DFT results

Q: What does r²SCAN+U give for cubic Cs2CaPuCl6 (Fm-3m, #225)?
A: The volume is 33.9 Å³/atom.

Q: What does DFT-r2SCAN give for tetragonal RbAuH2 (I4/mcm, #140)?
A: The energy above hull is 0.0 meV/atom, the cohesive energy is 2.52 eV/atom, the density is 6.05 g/cm³ and the formation energy with spin-orbit coupling is -0.307 eV/atom.

Task: estimate the DFT-r2SCAN result for orthorhombic Ca2NbO3N (Cmc2_1, #36) (for T = 600 K).
Answer: lattice thermal conductivity within one 100 nm grain (a) 2.7 W/(m K), lattice thermal conductivity within one 100 nm grain (b) 3.1 W/(m K) and lattice thermal conductivity within one 100 nm grain (c) 3.9 W/(m K)

Q: What does DFT-r2SCAN give for orthorhombic Mg2AuGe (Pmmn, #59)?
A: The quadrupole coupling size (Ge) is 12.1 MHz and the highest NQR line (Ge) is 2.02 MHz.

Task: estimate the r²SCAN+DMFT at 600 K result for hexagonal AlTi3N2 (P6_3/mmc, #194) (remark: with mostly assumed scattering).
Answer: paramagnet's electronic thermal conductivity at 600 K by DMFT 16.2 W/(m K)

Q: What does r²SCAN with spin–orbit coupling give for Cu2HgSnTe2S2 (C2) (remark: The undoped crystal's own electrons and holes change the coefficient by 10 μV/K or more up to 10¹⁹ per cm³ at 300 K, up to 10²⁰ at 600 K and up to 10²⁰ at 900 K, and the second set's often at heavier doping and lower temperature too. Those values, of which some even have their sign reversed, hang on the gap, and on giving electrons and holes the same relaxation time. r2SCAN usually makes a gap too narrow. HSE06 gives these bands a gap of 0.51 eV)?
A: The undoped conductivity over relaxation time (300 K) is 0.40 ×10¹⁸ per Ω m s, the undoped conductivity over relaxation time (600 K) is 1.6 ×10¹⁸ per Ω m s and the undoped conductivity over relaxation time (900 K) is 4.0 ×10¹⁸ per Ω m s.

Q: What does r²SCAN with HSE06 band edges give for Mg at the Lu position in zircon-type LuVO4 (I4_1/amd, #141) (under the most favorable growth conditions for the defect) (remark: further charges may be stable)?
A: The formation energy with Fermi level in mid gap is 1.26 eV.

Task: estimate the v2-sregTM result for tetragonal CdSn4Se5 (I4/mmm, #139).
Answer: density of states within about 0.2 eV of the Fermi level 0.038 states/eV per atom

Q: What does DFT-r2SCAN give for triclinic TaSeO5 (P1, #1)?
A: The non-polar reference's energy above the crystal is 138 meV/atom.

Q: What does r²SCAN shifted to the HSE06 gap give for triclinic LaSe2F (P-1, #2)?
A: The calculated onset above band gap is 0.38 eV, the onset of direct absorption at 10 per μm is 3.23 eV, the direct absorption at 589 nm is 0.41 per μm and the efficiency of an ideal solar cell 0.5 μm thick by direct absorption is 15.9 %.

Q: What does DFT-r2SCAN give for tetragonal Mg2Pd5ZnSi2 (P4/mbm, #127)?
A: The resistivity times mean free path along worst axis is 18.4 ×10⁻¹⁶ Ω m².

Q: What does r²SCAN with spin–orbit coupling give for orthorhombic Zr2Fe2In (Cmmm, #65)?
A: The magnetic anisotropy constant is 1.18 MJ/m³ and the magnetic anisotropy energy is 0.34 meV per magnetic atom.

Task: estimate the DFT-r2SCAN result for monoclinic CaMg7Ni2O10 (C2/m, #12).
Answer: magnetic moment 0.00 μB/atom

Task: estimate the DFT-r2SCAN result for monoclinic CuAg2In4 (C2/m, #12).
Answer: resistivity times mean free path along worst axis 12.9 ×10⁻¹⁶ Ω m²

Task: estimate the r²SCAN+U result for orthorhombic CsAlVF6 (Imma, #74).
Answer: effective density of valence states at 300 K 5.1e+20 per cm³ and distance to the next valence band of its spin 0.16 eV

Task: estimate the DFT-r2SCAN result for Gd8RhTa7O32 (P1).
Answer: formation energy -3.26 eV/atom